DFT results

Within r2SCAN+U and HSE06, O6SrW2 (space group C2/m) is found to have a centre of the most intense infrared absorption band of 382 cm⁻¹, an intensity of the strongest infrared line of 2067 km/mol, a total infrared intensity of 8484 km/mol and a highest LO frequency of the IR-active modes of 772 cm⁻¹.
Within DFT-r2SCAN, triclinic CaGe2O5 is found to have a centre of the most intense infrared absorption band of 736 cm⁻¹, an intensity of the strongest infrared line of 792 km/mol, a total infrared intensity of 5632 km/mol and a highest LO frequency of the IR-active modes of 854 cm⁻¹.
scheelite-type barium molybdate(VI) (space group I41/a) was studied in DFT-r2SCAN, where its centre of the most intense infrared absorption band equals 814 cm⁻¹, its intensity of the strongest infrared line equals 2200 km/mol, its total infrared intensity equals 3896 km/mol and its highest LO frequency of the IR-active modes equals 912 cm⁻¹.
Cs3NpO4(OH)2·3H2O (space group C2/c) was studied in DFT-r2SCAN, where its centre of the most intense infrared absorption band equals 3131 cm⁻¹, its intensity of the strongest infrared line equals 4120 km/mol, its total infrared intensity equals 16847 km/mol and its highest LO frequency of the IR-active modes equals 3715 cm⁻¹.
BiO7Y3 (space group Cmcm) was studied in DFT-r2SCAN, where its centre of the most intense infrared absorption band equals 252 cm⁻¹, its intensity of the strongest infrared line equals 1733 km/mol, its total infrared intensity equals 9127 km/mol and its highest LO frequency of the IR-active modes equals 693 cm⁻¹.
iron metagermanate clinopyroxene was studied in r2SCAN+U and HSE06, where its centre of the most intense infrared absorption band equals 737 cm⁻¹, its intensity of the strongest infrared line equals 502 km/mol, its total infrared intensity equals 2890 km/mol and its highest LO frequency of the IR-active modes equals 863 cm⁻¹.
Within r2SCAN+rVV10 and r2SCAN, Se5Sr6 (space group C2/m) is found to have a centre of the most intense infrared absorption band of 145 cm⁻¹, an intensity of the strongest infrared line of 448 km/mol, a total infrared intensity of 2279 km/mol and a highest LO frequency of the IR-active modes of 188 cm⁻¹.